Calculated properties

PrNi2In (Pmma)
functional: r2SCAN meta-GGA
G: 35.3 GPa
modulus of elasticity in tension: 93.3 GPa
ν: 0.32
theoretical density: 8.19 g/cm³
bulk modulus: 87.1 GPa
universal anisotropy index A^U: 3.1

Au2 Ba3 Ca2 (C2/m, no. 12)
functional: r2SCAN meta-GGA
G: 8.6 GPa
modulus of elasticity in tension: 22.1 GPa
ν: 0.28
theoretical density: 5.22 g/cm³
bulk modulus: 16.1 GPa
universal anisotropy index A^U: 1.5

C1 I2 Sc2 (P-3m1, no. 164)
functional: r2SCAN+rVV10
G: 27 GPa
modulus of elasticity in tension: 66 GPa

Al1 Ni2 Y1 (P6_3/mmc, no. 194)
functional: r2SCAN meta-GGA
G: 46.7 GPa
modulus of elasticity in tension: 121 GPa
ν: 0.29
theoretical density: 5.86 g/cm³
bulk modulus: 94.6 GPa
universal anisotropy index A^U: 0.34

Ba1 Ca3 Pt1 (Pm-3m, no. 221)
functional: r2SCAN meta-GGA
G: 14.1 GPa
modulus of elasticity in tension: 36.3 GPa
ν: 0.29
theoretical density: 3.93 g/cm³
bulk modulus: 28.2 GPa
universal anisotropy index A^U: 0.08

Zr5Ir3 (P63/mcm)
functional: r2SCAN meta-GGA
G: 51 GPa
modulus of elasticity in tension: 138 GPa

Ba1 Hg1 Pb1 (C2/m, no. 12)
functional: r2SCAN+rVV10
G: 22 GPa
modulus of elasticity in tension: 55 GPa

Dy1 Se2 Tl1 (R-3m, no. 166)
functional: r2SCAN+rVV10
G: 27.4 GPa
modulus of elasticity in tension: 68.7 GPa
ν: 0.25
theoretical density: 7.68 g/cm³
bulk modulus: 46.7 GPa
universal anisotropy index A^U: 0.81
experiment: density = 7.44 g/cm³ (α-NaFeO2 type, X-ray)